r2SCAN run on LaCu4Ga [Cmmm] finished: unit-cell volume (12 atoms) = 193.3 Å³
PET-OMat-S+D3(BJ) (machine-learned potential) run on Sc5InN6 [P4/mmm] finished: volume of the conventional unit cell = 137.8 Å³, number of atoms in the cell = 12, volume per atom = 11.49 Å³
r2SCAN run on LiLa3Ta2O8F4 [I41/a] finished: volume of the conventional unit cell = 1014 Å³, number of formula units Z = 4
vdW-DF2 run on RbLuRuH6 [F-43m] finished: volume of the unit cell = 435.4 Å³, number of formula units Z = 4
PBEsol run on InAl2Sn [Fm-3m] finished: volume of the conventional unit cell = 347.7 Å³, number of atoms in the cell = 16, volume per atom = 21.73 Å³
r2SCAN+rVV10 run on K2NaAgAl4S8 [P-1] finished: unit-cell volume = 709.1 Å³, number of atoms in the cell = 32
r2SCAN run on Ca3Y2C10 [C2/m] finished: volume of the conventional unit cell (30 atoms) = 445.8 Å³
r2SCAN+D4 run on BaLa2ZnS5 [I4/mcm] finished: cell volume V (36 atoms) = 866.7 Å³, volume per atom = 24.08 Å³